Crystal & Symmetry & Functional & Result \\
\hline
tetragonal Zr5NiZn4 & P4/mmm & DFT-PBEsol & unit cell volume (Z = 1) 174.0 Å³; volume per atom 17.40 Å³ \\
tetragonal KAg2SbSe4 & I-42m & DFT-PBEsol & unit cell volume (16 atoms) 449.9 Å³ \\
VRu2Ni & P4/mmm & PET-OMat-S (machine-learned potential) & cell volume V 51.36 Å³; number of atoms in the cell 4 \\
wurtz-stannite Ag2HgGeS4 & Pmn21 & MACE-MPA-0 (machine-learned potential) & cell volume 383.1 Å³; number of atoms in the cell 16 \\
triclinic Mg7CdZn24O32 & P1 & r2SCANh & cell volume V 758.4 Å³; number of formula units Z 1 \\
tetragonal La2Sc2BiSb & I4mm & DFT-HSE06 & conventional cell volume 350.3 Å³; number of formula units Z 2; volume per atom 29.19 Å³ \\
B2 TmCd & - & DFT (LDA) & unit-cell volume 48.13 Å³; number of formula units Z 1 \\
In3AlP4 & Amm2 & DFT (LDA) & unit cell volume (16 atoms) 376.7 Å³ \\
cubic perovskite BaHfS3 & - & r2SCAN+rVV10 & volume of the conventional unit cell (5 atoms) 123.1 Å³; volume per atom 24.63 Å³ \\
Ce3TiO8 & C2/m & DFT-r2SCAN & volume of the conventional unit cell 296.7 Å³; number of atoms in the cell 24; volume per atom 12.36 Å³ \\
monoclinic HgO & C2/c & rev-vdW-DF2 & cell volume (Z = 4) 136.0 Å³ \\
wurtzite SiGe & P63mc & DFT-PBEsol & unit cell volume 84.84 Å³; number of formula units Z 2 \\
tetragonal Ti2NbAs2 & P4/mbm & DFT-r2SCAN & conventional cell volume 162.6 Å³; number of atoms in the cell 10; volume per atom 16.26 Å³ \\
orthorhombic EuCoO2 & Pbam & PBE+U & unit cell volume 111.0 Å³; number of formula units Z 2 \\
hexagonal CaSiB & P63/mmc & DFT-r2SCAN & unit-cell volume 95.40 Å³; number of atoms in the cell 6; volume per atom 15.90 Å³ \\
tetragonal VNiGa2 & P4/mmm & r2SCAN-L & volume of the unit cell (Z = 1) 51.70 Å³ \\